Calculated properties

compound; space group; functional; stiffness coefficient c11 [GPa]; stiffness coefficient c12 [GPa]; stiffness coefficient c13 [GPa]; stiffness coefficient c22 [GPa]; stiffness coefficient c23 [GPa]; stiffness coefficient c33 [GPa]
monoclinic Pd5Ag2Au5; #12; r²SCAN; 189; 142; 135; 187; 147; 186